Computed values

Compound & Symmetry & Theory & Result \\
\hline
K$_{2}$Cu$_{3}$S$_{3}$ & P-62m, no. 189 & r²SCAN & unit cell volume (8 atoms) 190.8 Å³ \\
RbLaCdTe$_{3}$ & Cmcm, no. 63 & r²SCAN+rVV10 & unit cell volume 898.1 Å³; number of atoms in the cell 24 \\
MoIr & P-3m1 & PBEsol & volume of the unit cell 118.6 Å³; number of formula units Z 4 \\
ReW$_3$S$_5$Se$_3$ & No. 156 & rev-vdW-DF2 & cell volume 225.7 Å³; number of atoms in the cell 12; volume per atom 18.80 Å³ \\